Calculated properties

Crystal, Symmetry, Case, Functional, Remark, Result
Ir1 Ru1 Sb6, C2/m, -, r²SCAN+rVV10, -, states at the Fermi level per eV per atom of its element (Ru 4d) 1.23; states at the Fermi level per eV per atom of its element (Ir 5d) 0.29; states at the Fermi level per eV per atom of its element (Sb 5s) 0.014; states at the Fermi level per eV per atom of its element (Sb 5p) 0.53
Al4 Ba1 S8 Sr1, C222, -1% biaxial strain in the (100) plane, r2SCAN, -, computed band gap 4.20 eV
S1 Se3 Zn4, P-43m, conduction-band electrons, r²SCAN + SOC, -, highest power factor over relaxation time (300 K) 1.5 ×10¹⁰ W/(m K² s); highest power factor over relaxation time (600 K) 4.1 ×10¹⁰ W/(m K² s); highest power factor over relaxation time (900 K) 7.4 ×10¹⁰ W/(m K² s)
Al2 Bi2 O7 Sr1, R32, -, r²SCAN + SOC, -, valence spin splitting 28 meV; conduction spin splitting 33 meV
I5 Li3 Rb2, C2/m, -, r²SCAN+rVV10, -, field gradient Vzz (Rb) -1.04 ×10²¹ V/m²; field gradient's asymmetry (Rb) 0.13; quadrupole coupling size (Rb) 3.36 MHz; highest NQR line (Rb) 1.68 MHz
Ac2 Be1 O4, P2_1/c, -, r2SCAN, -, bulk modulus 116 GPa
C13H14BrNO3, C2, -, r²SCAN+rVV10, -, electron mass (along b) 2.1 m_e; electron mass (at 3° from c) 2.8 m_e; electron mass (at 3° from the normal to the bc plane) 32 m_e
As5 Ca3 In1 W1, P-1, -, r2SCAN, -, volume 26.5 Å³/atom
Cl1 O3 Sm1 Ti1, C2/m, -, r2SCAN, -, strongest infrared line 227 cm-1; strongest infrared line's intensity 1016 km/mol; total infrared intensity 6781 km/mol; highest polar longitudinal frequency 807 cm-1
Br6 Gd1 Rh1, C2, -, r²SCAN+rVV10 shifted to the HSE06 gap, -, onset of direct absorption at 1 per μm 3.10 eV; computed onset above band gap 0.32 eV; onset of direct absorption at 10 per μm 3.27 eV; direct absorption at 589 nm 0.00 per μm; efficiency of an ideal solar cell 0.5 μm thick by direct absorption 3.3 %
corundum-type indium sulfide, -, -, r²SCAN shifted to the HSE06 gap, -, computed onset above band gap 0.48 eV; onset of direct absorption at 10 per μm 3.18 eV; direct absorption at 589 nm 2.4 per μm; efficiency of an ideal solar cell 0.5 μm thick by direct absorption 19.9 %
Ag1 La1 Mg1 Sn2, I-4m2, -, r2SCAN, -, permittivity at 633 nm (ε1) 5.1; permittivity at 633 nm (ε2) 19
Cu1 In4 Mn1 S8, R3m, -, r2SCAN, "metallic, and in good metals electrons carry most of the heat", bulk over shear modulus 3.19; longitudinal sound speed 4.82 km/s; transverse sound speed 2.26 km/s; mean sound speed 2.55 km/s; Debye temperature 274 K; minimum lattice thermal conductivity 0.68 W/(m K)
Y7Bi4, C2/m, -, r²SCAN+rVV10, -, computed band gap with spin-orbit coupling 0.00 eV
Cu1 Ir4 La2 Si3, P-4m2, -, r2SCAN, -, field gradient Vzz (La) -4.20 ×10²¹ V/m²; field gradient's asymmetry (La) 0.80; quadrupole coupling size (La) 20.9 MHz; highest NQR line (La) 4.17 MHz; field gradient Vzz (Cu) -1.06 ×10²¹ V/m²; field gradient's asymmetry (Cu) 0.00
In1 La2 Zn7, P-4m2, -, r2SCAN, -, superconducting gap 0.37 meV; gap spread 35 %; London penetration depth 56 nm; coherence length 170 nm; Sommerfeld coefficient with phonon enhancement 24 mJ/(K² mol of formula units); states of both spins at Fermi level 0.61 per eV per atom